First-principles data

orthorhombic LuScAl₂O₆ in Pmc2₁ | DFT (PBE) | unit cell volume 197.8 Å³ | number of atoms in the cell 20 | volume per atom 9.890 Å³
CoIr2Cu3Al3 in Fmm2 | DFT (PBEsol) | unit cell volume 451.5 Å³ | number of atoms in the cell 36
orthorhombic Au₂ClBr in Amm2 | DFT (PBEsol) | unit cell volume 166.5 Å³ | number of formula units Z 2
orthorhombic AuAl in Pnma | DFT-LDA | unit cell volume 133.7 Å³ | number of atoms in the cell 8
zincblende copper monoiodide | PBE+D3 | unit cell volume (Z = 4) 223.7 Å³ | volume per atom 27.96 Å³
wolframite-type scandium orthotantalate | MACE-MPA-0+D3(BJ) (machine-learned potential) | unit cell volume 141.1 Å³ | number of formula units Z 2 | volume per atom 11.76 Å³
rocksalt magnesium selenide | DFT (PBE) | unit cell volume (Z = 4) 166.8 Å³
hexagonal TaHf₂N₃ in P-6m2 | DFT (PBEsol) | unit cell volume 67.73 Å³ | number of formula units Z 1
rhombohedral Li₃Ni₃TeO₈ in R-3m | DFT (PBEsol) | unit cell volume (hexagonal axes, Z = 3) 440.4 Å³
trigonal Pr₃S₃I₂Cl in P-3 | DFT (PBE) | unit cell volume (18 atoms) 702.2 Å³
TaNbRu5Co in Pmm2 | PET-OMat-S (machine-learned potential) | unit cell volume 115.1 Å³ | number of formula units Z 1
rhombohedral Li₄PdCdPb₂ in R3m | DFT (PBE) | unit cell volume (hexagonal axes, Z = 3) 461.5 Å³